Calculated properties

Si<sub>0.94</sub>Al<sub>0.06</sub>O<sub>0.266</sub>N<sub>1.136</sub> glass by r²SCAN with HSE06's shift (remark: a learned potential made the glass) → theoretical band gap energy by the Tauc method 4.726 eV, real part of the refractive index at 633 nm 1.954
(SnO<sub>2</sub>)<sub>0.679</sub>(Al<sub>2</sub>O<sub>3</sub>)<sub>0.235</sub>(GeO<sub>2</sub>)<sub>0.086</sub> glass by r²SCAN with HSE06's shift (remark: a learned potential made the glass) → theoretical band gap energy by the Tauc method 2.885 eV, real part of the refractive index at 633 nm 1.932